Simulation summary

compound, space group, method, remark, result
MgMnAl, "Imma, no. 74", r2SCAN meta-GGA, -, maximum atomic magnetic moment μ_max 3.51 Bohr magnetons; magnetization 0.00 T; absolute value of the spin polarization at E_F 0.00 %; E(lowest non-FM order) − E(FM) -18 meV per magnetic atom
Zn4NiO5, "R3m, no. 160", r²SCAN+U, -, maximum atomic magnetic moment μ_max 1.66 Bohr magnetons; magnetization 0.00 T; E(lowest non-FM order) − E(FM) -5 meV per magnetic atom
LiNi16IrO18, "P312, no. 149", r²SCAN+U, -, maximum atomic magnetic moment μ_max 1.67 Bohr magnetons; magnetization 0.14 T; E(lowest non-FM order) − E(FM) -94 meV per magnetic atom
Ti2TaTl, P4/mmm, r2SCAN meta-GGA, -, maximum atomic magnetic moment μ_max 0.53 Bohr magnetons; magnetization 0.00 T; absolute value of the spin polarization at E_F 0.00 %; E(lowest non-FM order) − E(FM) -5 meV per magnetic atom
Ru2P2Se, Pnma, r²SCAN+rVV10, -, maximum atomic magnetic moment μ_max 0.37 Bohr magnetons; magnetization 0.00 T; absolute value of the spin polarization at E_F 0.00 %; E(lowest non-FM order) − E(FM) -7 meV per magnetic atom
LiMnSc3HfTe8, "R3m, no. 160", r2SCAN meta-GGA, the magnetic order is undecided, maximum atomic magnetic moment μ_max 4.39 Bohr magnetons; magnetization 0.13 T; E(lowest non-FM order) − E(FM) -4 meV per magnetic atom
Ca3ReN3, P63/m, r2SCAN meta-GGA, the magnetic order is undecided, maximum atomic magnetic moment μ_max 0.39 Bohr magnetons; magnetization 0.19 T; absolute value of the spin polarization at E_F 94 %
MnFeVO5, "Pnma, no. 62", r²SCAN+U, -, maximum atomic magnetic moment μ_max 3.94 Bohr magnetons; magnetization 0.00 T; E(lowest non-FM order) − E(FM) -110 meV per magnetic atom
Fe2PtGe, "P4/mmm, no. 123", r2SCAN meta-GGA, -, maximum atomic magnetic moment μ_max 2.98 Bohr magnetons; magnetization 1.24 T; absolute value of the spin polarization at E_F 31 %; E(lowest non-FM order) − E(FM) 6.2 meV per magnetic atom
CrCoAl2, "P4/mmm, no. 123", r2SCAN meta-GGA, -, maximum atomic magnetic moment μ_max 3.22 Bohr magnetons; magnetization 0.14 T; absolute value of the spin polarization at E_F 9 %; E(lowest non-FM order) − E(FM) -132 meV per magnetic atom
Fe21Al2B6, "Fm-3m, no. 225", r2SCAN meta-GGA, -, maximum atomic magnetic moment μ_max 3.05 Bohr magnetons; magnetization 1.91 T; absolute value of the spin polarization at E_F 28 %; E(lowest non-FM order) − E(FM) 47 meV per magnetic atom
In2IrO6, "P42/mnm, no. 136", r2SCAN meta-GGA, -, maximum atomic magnetic moment μ_max 0.38 Bohr magnetons; magnetization 0.00 T; E(lowest non-FM order) − E(FM) -18 meV per magnetic atom
CrSnAsO6, "P-31c, no. 163", r²SCAN+U, -, maximum atomic magnetic moment μ_max 2.38 Bohr magnetons; magnetization 0.00 T; E(lowest non-FM order) − E(FM) -6 meV per magnetic atom
SrNiHf7O16, "P1, no. 1", r2SCAN meta-GGA, the magnetic order is undecided, maximum atomic magnetic moment μ_max 1.59 Bohr magnetons; magnetization 0.08 T; E(lowest non-FM order) − E(FM) 0.0 meV per magnetic atom
Cu2Sn3SiN4, "P21, no. 4", r²SCAN+rVV10, the magnetic order is undecided, maximum atomic magnetic moment μ_max 0.26 Bohr magnetons; magnetization 0.01 T; absolute value of the spin polarization at E_F 12 %; E(lowest non-FM order) − E(FM) 1 meV per magnetic atom
LiIn2RuO6, "R3, no. 146", r2SCAN meta-GGA, -, maximum atomic magnetic moment μ_max 1.53 Bohr magnetons; magnetization 0.00 T; E(lowest non-FM order) − E(FM) -22 meV per magnetic atom